First-principles data

At the r2SCAN level, Ir-193 Moessbauer spectrometry of TiIr$_2$Pd in P4/mmm shows an Ir isomer shift relative to Ir metal of 0.69 mm/s.
According to r2SCAN, Ir-193 Moessbauer spectrometry of SrIr$_2$CuGa$_4$ in R$\bar{3}$m has an Ir isomer shift relative to Ir metal of 0.36 mm/s.
According to r2SCAN, Ir-193 Moessbauer spectrometry of Mn$_2$Co$_2$Ir$_2$AlSi in P$\bar{4}$m2 has an Ir isomer shift relative to Ir metal of 0.43 mm/s.
According to r2SCAN, the 193Ir Mössbauer spectrum of ScIr2Ga in Fm-3m has an Ir isomer shift relative to Ir metal of -0.53 mm/s and a quadrupole splitting (QS) at the Ir site of 0.00 mm/s.